{"compound": "CdMnTe2", "space_group": "P-4m2", "method": "DFT-PBEsol", "cell volume (Z = 1) [Å³]": 128.4, "volume per atom [Å³]": 32.10}
{"compound": "zinc cyanamide", "space_group": "I-4m2", "method": "r2SCAN-L", "volume of the conventional unit cell (Z = 2) [Å³]": 104.9}
{"compound": "Sr4SbAs", "space_group": "Cmcm", "method": "OFR2", "unit cell volume [Å³]": 822.7, "number of formula units Z": 4}
{"compound": "beta-magnesium pyrophosphate", "method": "r2SCAN+rVV10", "unit cell volume (22 atoms) [Å³]": 232.5, "volume per atom [Å³]": 10.57}